DFT results

Compound & Symmetry & Method & Result \\
\hline
AlB2-type CrB₂ & - & TM & volume of the conventional unit cell 22.78 Å³; number of formula units Z 1 \\
LaSbAs & P-6m2, no. 187 & optB88-vdW & conventional cell volume (3 atoms) 84.94 Å³; volume per atom 28.31 Å³ \\
ZnGaS2Cl & P2/m & LDA & unit cell volume 95.75 Å³; number of formula units Z 1 \\
MgZr₄C₃ & R-3m, no. 166 & r²SCAN & unit cell volume (hexagonal axes, 24 atoms) 385.0 Å³ \\
AuZn₂Pb & P4/mmm, no. 123 & PBEsol+D3(BJ) & unit-cell volume (Z = 1) 73.34 Å³; volume per atom 18.34 Å³ \\
Al4P3Sb & R3m & PBEsol & unit-cell volume (hexagonal axes, 24 atoms) 540.1 Å³ \\
Mg5Pt2Ag & Pbam & r²SCAN & unit cell volume (16 atoms) 274.6 Å³ \\
B2 AlNi & Pm-3m & PBEsol & cell volume (2 atoms) 23.45 Å³ \\